Calculated properties

Within r²SCAN+rVV10, P<sub>15</sub>S<sub>35</sub>Te<sub>50</sub> glass (remark: a learned potential made the glass; this method failed its lab check; its conductivities tend to be low) is found to have an Allen-Feldman thermal conductivity at 300 K of 0.133 W m-1 K-1 and a thermal diffusivity α at 300 K of 0.110 mm²/s.

Within r²SCAN+U, Li<sub>4</sub>CoPtO<sub>6</sub> [C2] is found to have an energy above the ground-state hull of 3 meV/atom, a crystallographic density D<sub>x</sub> of 6.08 g/cm3 and an energy of formation including the spin-orbit interaction of -1.630 eV/atom.

Ca<sub>6</sub>Ag<sub>5</sub>PdAl<sub>9</sub> [Cm] (dopants on nearby sites) was studied in HSE06 (remark: doubtful: it includes the strain energy of another functional's geometry), where its pair association energy (negative favors association) equals -0.141 eV.

Cu<sub>3</sub>ScTe<sub>3</sub> [R-3] was studied in r²SCAN, where its electron DOS mass m<sub>de</sub> equals 3.4 m0, its electron effective density of states (Nc) at 300 K equals 1.6e+20 cm^-3, its energy separation between the two lowest conduction bands equals 0.02 eV, its effective mass (holes) equals 0.37 m0, its density of states effective mass of holes equals 0.71 m0 and its effective DOS N<sub>v</sub> (T = 300 K) equals 1.5e+19 cm^-3.